Simulation summary

Formula; Space group; System; Theory; Result
monoclinic Bi3Ba4SbO12; No. 12; electron transport; HSE06 with spin–orbit coupling; max. power factor/τ (Seebeck magnitude ≥ 100 μV/K, T = 300 K) 7.4 ×10¹⁰ W/(m K² s)
HfMo6S8; R-3; -; r²SCAN; bulk modulus K 116 GPa
tetragonal Ir2TaScLa; No. 119; -; r²SCAN; "density of states at the Fermi level with spin-orbit coupling 0.81 per eV per atom; binding energy per atom relative to free atoms (SOC included) 6.41 eV per atom"
orthorhombic MgP6N12H4; No. 64; -; r²SCAN; mean atomic volume 9.5 Å3/atom